crystal & symmetry & functional & bulk modulus [GPa] & experimental value \\
\hline
mullite-type LaMn$_{2}$O$_{5}$ & - & r²SCAN+U & 160 & - \\
rhombohedral Fe$_{6}$InLaPt$_{2}$Sb$_{24}$ & R$\bar{3}$ & r2SCAN & 95 & - \\
orthorhombic SSe$_{2}$Y$_{3}$ & Immm & r2SCAN & 87 & - \\
monoclinic strontium gallate & P2$_{1}$/c & r2SCAN & 90 & - \\
hexagonal CdCu$_{6}$In & P$\bar{6}$m2 & PET-OMat-S (machine-learned potential) & 108 & - \\
half-Heusler PtSnTh & - & r2SCAN & 117 & - \\
rhombohedral Au$_{4}$Ir$_{3}$La$_{8}$Pd & R$\bar{3}$m & r2SCAN & 65 & - \\
cubic BBi$_{2}$Pd$_{6}$ & Fm$\bar{3}$m & PET-OMat-S (machine-learned potential) & 117 & - \\
olivine-type calcium thiosilicate & - & r2SCAN & 46 & - \\
α-aluminium oxide & - & BEEF-vdW & 231 & bulk modulus 254 GPa (corundum (α), 300 K, ruby, 0.05 mol% Cr3+, to 9 GPa) \\
CoNi3P2 & Ibam & r2SCAN & 204 & - \\
tetragonal Hf$_{3}$P & I$\bar{4}$ & r2SCAN & 143 & - \\
CaIrZnSn & Cmc21 & r2SCAN & 69 & - \\
orthorhombic Cs$_{2}$Hg$_{3}$Se$_{4}$ & Ibam & r²SCAN+rVV10 & 25 & - \\
rhombohedral Ba$_{3}$Gd$_{4}$O$_{9}$ & R3 & r2SCAN & 105 & - \\
tetragonal FGe$_{6}$Sr$_{10}$ & I$\bar{4}$2m & r2SCAN & 35 & - \\
monoclinic BaBeFO$_{4}$P & Cc & r2SCAN & 79 & - \\
tetragonal Au$_{4}$CuGa$_{3}$La$_{2}$ & P$\bar{4}$m2 & r2SCAN & 102 & - \\
SmNiGa4 & Cmcm & r2SCAN & 95 & - \\
cubic Rh$_{7}$Sb & Fm$\bar{3}$m & r2SCAN & 253 & - \\
tetragonal Mo$_{6}$TiV & P4/mmm & r2SCAN & 243 & - \\
cubic InPt$_{2}$Zr & Fm$\bar{3}$m & r2SCAN & 174 & - \\
triclinic C$_{8}$Ca$_{5}$Fe$_{2}$O$_{24}$ & P1 & r2SCAN & 60 & - \\
tetragonal Mg$_{2}$N$_{4}$SiSn & I$\bar{4}$2m & MACE-MPA-0+D3(BJ) (machine-learned potential) & 146 & - \\